DFT results

Q: What does r²SCAN give for a rhombohedral CdIn4P4Se(11-20) slab in R3m, rhombohedral?
A: The surface energy is 0.7 J/m².

Task: estimate the r²SCAN result for a tetragonal UPd5Al2(001) slab in I4/mmm, tetragonal.
Answer: surface energy 1.6 J/m²

Task: estimate the RPBE result for the (100) surface of Pd5B in P21/c.
Answer: surface energy 1.3 J/m²

Q: What does r²SCAN give for an orthorhombic TaW3Mo4(100) slab in Immm, orthorhombic (7.9 Å film)?
A: The surface energy is 3.8 J/m².

Task: estimate the r²SCAN result for an orthorhombic Y3AlO6(221) slab in Cmc2_1, orthorhombic (remark: may be polar).
Answer: surface energy 1.3 J/m²

Task: estimate the GGA-PBEsol result for a hexagonal Mg6Y2Zr(11-20) slab in P6/mmm, hexagonal (8.9 Å film).
Answer: surface energy 1.0 J/m²

Q: What does r²SCAN+rVV10 give for a monoclinic Ag8Sn3WTe4S8(110) slab in Cm, monoclinic (remark: perhaps lowered by a distortion)?
A: The surface energy is 0.4 J/m².

Q: What does r²SCAN give for a tetragonal Ti2V2Ru(101) slab in I4/mmm, tetragonal (terminated by Ti over V)?
A: The surface energy is 2.6 J/m².

Task: estimate the r²SCAN result for the (111) surface of NiIr3Si2 in P-4m2 (no spin).
Answer: surface energy 2.2 J/m²

Q: What does r²SCAN give for a trigonal Sc2Pd3Ga(11-20) slab in P-3m1, trigonal?
A: The surface energy is 1.2 J/m².

Q: What does r²SCAN give for a tetragonal Mg2Ir5BeB2(100) slab in P4/mbm, tetragonal?
A: The surface energy is 2.4 J/m².

Task: estimate the r²SCAN+D3(BJ)-ATM+SOC result for a trigonal Na2ThF6(11-20) slab in P-31m, trigonal (5.6 Å film).
Answer: surface energy 0.4 J/m²

Q: What does r²SCAN give for the (10-1) surface of CaLa5Y6 in C2/m (ending in CaLa5Y6 over CaLa5Y6)?
A: The surface energy is 0.8 J/m².

Q: What does r²SCAN give for a hexagonal SrAgGe(11-22) slab in P-6m2, hexagonal?
A: The surface energy is 0.6 J/m².

Task: estimate the r²SCAN result for a L12 Cu3Au(221) slab in Pm-3m, cubic.
Answer: surface energy 1.5 J/m²

Q: What does PET-MAD-S 1.6 (machine-learned potential) give for an orthorhombic Y3GeC(100) slab in Cmcm, orthorhombic (3.7 Å film) (remark: doubtful: the cells may differ in a second way, such as a distortion that only some of them made, so their differences needn't come from the stated change)?
A: The surface energy is 0.9 J/m².